1. CuNiS2 (space group I-42d): r2SCAN formation energy relative to the convex hull 29 meV atom⁻¹, cohesion energy 3.98 eV atom⁻¹, total DOS at the Fermi energy 0.62 per eV per atom, unrenormalised electronic heat capacity coefficient 5.84 mJ/(mol K²), crystallographic density D_x 4.58 g cm⁻³
2. orthorhombic Sc4ZrP5 (scandium zirconium phosphide) (space group Immm): r2SCAN formation energy relative to the convex hull 2 meV atom⁻¹, cohesion energy 5.55 eV atom⁻¹, total DOS at the Fermi energy 0.19 per eV per atom, unrenormalised electronic heat capacity coefficient 4.4 mJ/(mol K²), crystallographic density D_x 3.79 g cm⁻³
3. β-ZrSi (space group Cmcm): PBEsol lowest ω_opt(Γ) (< 0 if imaginary) 162.5 cm⁻¹, average linear CTE at room temperature 7.129 ×10⁻⁶ K⁻¹, average Grüneisen parameter at room temperature 1.532, C_p at room temperature 44.42 J/(mol K), entropy at 298.15 K 47.42 J/(mol K); vs experiment: ZrSi (phase not stated): linear thermal expansion coefficient 8.3 10⁻⁶/K
4. orthorhombic KNiRhF5 (potassium nickel rhodium fluoride) (space group Imma): r2SCAN+U formation energy relative to the convex hull 54 meV atom⁻¹, total DOS at the Fermi energy 0.23 per eV per atom, unrenormalised electronic heat capacity coefficient 4.40 mJ/(mol K²), crystallographic density D_x 4.42 g cm⁻³